Calculations on holes in rhombohedral Bi2Te3 [R-3m] with r²SCAN + spin-orbit coupling (remark: The undoped crystal's own electrons and holes change the coefficient by 10 μV/K or more up to 10¹⁹ per cm³ at 300 K, up to 10²⁰ at 600 K and up to 10²⁰ at 900 K, and the second set's often at heavier doping and lower temperature too. Those values hang on the gap, and on giving electrons and holes the same relaxation time. r2SCAN usually makes a gap too narrow. HSE06 gives these bands a gap of 0.09 eV) yield a largest ratio of power factor to scattering time at room temperature of 14 ×10¹⁰ W/(m K² s).
Calculations on InBN2 [P3m1, trigonal] (constrained to the GaBN2 lattice) with GW (G0W0@HSE06) yield a computed direct band gap of 3.108 eV.
With DFT-r2SCAN, we obtain for Ga2NbTa3C2 [P3m1, trigonal] a σ_abs/V for a small spherical nanoparticle in water at λ = 400–700 nm of 12 μm²/μm³ and a σ_abs/V for a small spherical nanoparticle in water at λ = 700–1350 nm of 5.7 μm²/μm³.
With HSE06 + spin-orbit coupling, we obtain for CuAgO2 [C2/m, monoclinic] a largest principal value of the undoped σ/τ tensor at 600 K of 0.017 ×10¹⁸ per Ω m s, a largest principal value of the undoped σ/τ tensor at 900 K of 0.43 ×10¹⁸ per Ω m s, a σ2/τ (undoped, 600 K) of 0.0070 ×10¹⁸ per Ω m s, a σ2/τ (undoped, 900 K) of 0.18 ×10¹⁸ per Ω m s, an undoped electrical conductivity normalised by relaxation time τ (third principal axis, 600 K) of 0.0024 ×10¹⁸ per Ω m s and an undoped electrical conductivity normalised by relaxation time τ (third principal axis, 900 K) of 0.053 ×10¹⁸ per Ω m s.
Calculations on TlGeI2Br [I4cm, tetragonal] with r²SCAN+rVV10 yield a computed spin-orbit-corrected direct band-gap energy of 0.84 eV.
With r²SCAN+rVV10, we obtain for ZnK3Br5 [I4/mcm, tetragonal] a hole eff. mass (ab plane) of 2.6 mₑ and a hole effective mass along the c axis of 3.0 mₑ.
Calculations on Ge5Si3 [Cm, monoclinic] (-2% (010) biaxial strain) with DFT-r2SCAN yield a softest optical mode frequency at q = 0 (negative if unstable) of 72.30 cm^-1.
In experiments on Na2CO3 (C2/m), the refractive index is 1.535 (powder). Calculations on natrite (soda ash) with DFT-r2SCAN (remark: has imaginary modes) yield an electronic part of the relative permittivity (εel) of 2.27, a real part of the refractive index of 1.51, a birefringence Δn of 0.145, a R (below Eg) of 0.041, an electronic polarisability of 4.79 Å³ per formula unit and a highest infrared-active longitudinal optical mode frequency of 1569 cm^-1.
Calculations on P63/mmc Cr2AlC(0001) on a P-6m2 WN(0001) substrate, fit 2 with r²SCAN+rVV10 yield an interfacial work of separation of 6.62 J/m2, a shortest distance across the interface of 2.39 Å and a contact potential difference (CPD) of -0.574 eV.
With DFT-HSE06, we obtain for N(i) in non-crystalline Zr–Al–O (18.2 at.% Zr, 18.2 at.% Al and 63.6 at.% O) (average over sites) (remark: this method failed its lab check; a learned potential made the glass) an E(-2/-3) - E_VBM of 2.76 eV, an E_CBM - E(-2/-3) of 2.51 eV, an E(+1/-1) - E_VBM of 2.44 eV, an E_CBM - E(+1/-1) of 2.83 eV, an E(-1/-3) - E_VBM of 3.12 eV and an E_CBM - E(-1/-3) of 2.15 eV.
With DFT-PBEsol, we obtain for the (010) surface of RuRhPtAl3 [Amm2] (4.2 Å film) a surface formation energy of 2.29 J/m2.
Calculations on InSbS [P21/m] with DFT-PBEsol (remark: without LO-TO splitting) yield an ω_max(Γ) of 270 cm^-1.
With r²SCAN+rVV10, we obtain for KC4O3SF9 [P-1, triclinic] an elastic constant C44 of 6.0 GPa, an elastic constant C55 of 5.0 GPa, an elastic constant C66 of 11.4 GPa, an elastic constant C14 of 1.5 GPa, an elastic constant C15 of 0.6 GPa and an elastic constant C16 of 0.1 GPa.
With r²SCAN+rVV10, we obtain for AlLa3O [Pm-3m, cubic] a rate of change of the top mode's frequency with pressure of 9.7 cm-1/GPa, a Grüneisen parameter of the highest-frequency mode of 1.95, a minimum mode Grüneisen parameter for frequencies at or above 50 cm-1 of 0.1 and a bulk modulus B of 73 GPa.
With r²SCAN+rVV10, we obtain for BaAu2F12 [P1] an elastic constant C11 of 36.7 GPa, an elastic constant C12 of 13.7 GPa, an elastic constant C13 of 12.9 GPa, an elastic constant C22 of 38.6 GPa, an elastic constant C23 of 11.8 GPa and an elastic constant C33 of 33.2 GPa.
Calculations on a (10-12) slab of AlY4N3 [P63/mmc, hexagonal] (top layer half a layer of Y, then N, Al, half a layer of Y, YN, half a layer of Y, Y, 2 N, N, Al, Y, half a layer of Y and YN) with DFT-r2SCAN yield a surface formation energy of 1.44 J/m2.
Calculations on Pd2Ba2As [C2/m, monoclinic] with r²SCAN+rVV10 yield a σ_abs/V for a small spherical nanoparticle in water at λ = 400–700 nm of 20 μm²/μm³ and a σ_abs/V for a small spherical nanoparticle in water at λ = 700–1350 nm of 7.3 μm²/μm³.
Calculations on RbLaN4H8 [C2/c, monoclinic] with DFT-r2SCAN yield a b-axis electron effective mass of 0.49 mₑ, an effective mass mn* for electrons 16° away from the a axis of 0.51 mₑ and an electron effective mass along a direction 16° from the reciprocal axis c* of 0.54 mₑ.
With DFT-r2SCAN, we obtain for Y2AlSi2 [Immm] an imaginary part of the interband dielectric function at 0.5 eV of 24, an imaginary part of the interband dielectric function at 0.75 eV of 18, an imaginary part of the interband dielectric function at 1 eV of 17, an imaginary part of the interband dielectric function at 1.25 eV of 18, an imaginary part of the interband dielectric function at 1.5 eV of 22 and an imaginary part of the interband dielectric function at 2 eV of 20.
With DFT-PBEsol, we obtain for PtAuMoTa [Pmmm, orthorhombic] (constrained to the TaMoRhPt lattice) a softest optical mode frequency at q = 0 (negative if unstable) of 108.0 cm^-1.
Calculations on largely disordered HfOs on amorphous Al2O3 with r²SCAN with HSE06 band edges (remark: a learned potential made the glass; doubtful) yield a barrier height ΦBp of 4.495 eV.
With r²SCAN+rVV10 with HSE06 band edges, we obtain for Zn(In) in AlInMgTe4 [I-4, tetragonal] (in the growth regime where the defect forms most readily) (remark: further charges may be stable) a defect formation energy of the 0 charge state for EF at the valence band edge of 0.90 eV and a defect formation energy of the -1 charge state for EF at the valence band edge of 1.47 eV.
With r²SCAN+U+rVV10, we obtain for MnRb4Br6 [R-3c, rhombohedral] a mean Bader basin volume V_Bader of Rb of 28.3 Å^3, a mean Bader basin volume V_Bader of Mn of 12.6 Å^3 and a mean Bader basin volume V_Bader of Br of 40.9 Å^3.
Experimentally, MgCO3 (magnesite, R-3c) has a thermal conductivity of 5.83 W/(m K) (polycrystal, 298 K). With DFT-r2SCAN, we obtain for magnesium carbonate (MgCO3) [P321, trigonal] (absolute temperature 300 K) a phonon thermal conductivity of 9.5 W m-1 K-1, an isotopically pure lattice thermal conductivity of 9.6 W m-1 K-1, a polycrystalline lattice thermal conductivity (100 nm grain size) of 7.5 W m-1 K-1, a phonon thermal diffusivity Dph of 3.6 mm²/s, a volumetric specific heat at constant volume of 2.64 MJ/(m³ K) and a heat-capacity-weighted anharmonic phonon linewidth as a percentage of frequency of 1.3.
Calculations on GaSiAsO5 [R3, rhombohedral] with r²SCAN+rVV10 yield a calculated density of 3.86 g/cm³, a ΔE vs. competing phases of 57 meV atom⁻¹ and a cohesive energy (E_coh) of 5.31 eV atom⁻¹.
With DFT-PBEsol, we obtain for GaNbTiC [P-6m2, hexagonal] an elastic modulus C33 of 287.5 GPa, an elastic modulus C44 of 131.6 GPa, a νH of 0.232, a polycrystalline longitudinal sound velocity of 6.959 km/s, a S-wave velocity of the polycrystalline material of 4.112 km/s and an elastic-constant Debye temperature TD of 567.2 K.
Calculations on Zn4VSc [F-43m, cubic] with DFT-r2SCAN yield a plasma frequency of 4.24 eV, an rms electron group velocity at EF of 5.75 ×10⁵ m/s, an electrical resistivity times electron MFP of 16.6 ×10⁻¹⁶ Ω m² and a degree of spin polarization of the current of -61 %.
Calculations on VCrKBr6 [P-31c, trigonal] with r²SCAN+U+rVV10 yield a mean Bader basin volume V_Bader of K of 22.1 Å^3, a mean Bader basin volume V_Bader of Cr of 10.3 Å^3, a mean Bader basin volume V_Bader of V of 12.0 Å^3 and a mean Bader basin volume V_Bader of Br of 37.1 Å^3.
With r²SCAN+rVV10 shifted to the HSE06 gap, we obtain for USr2Rb3S6 [C2/m, monoclinic] a static refractive index n(0) of 2.03, an electronic part of the relative permittivity (εel) of 4.12, a refractive index at 589 nm of 2.11, a static electronic birefringence of 0.047, a double refraction for 589 nm light of 0.060 and a V-number of 16.
As measured, GaAsO4 (P3121) has a formation enthalpy of -240.6 kcal/mol, or -1.739 eV/atom (298 K). With DFT-r2SCAN, we obtain for GaAsO4 [P2/c] an E_f of -1.61 eV atom⁻¹.
With DFT-r2SCAN, we obtain for IrBiY2O8 [Cmmm, orthorhombic] a compression modulus of 159 GPa.
With r²SCAN+rVV10, we obtain for cesium hexachlorobismuthate(III) (Cs3BiCl6) [C2/c, monoclinic] an E_f of -1.98 eV atom⁻¹.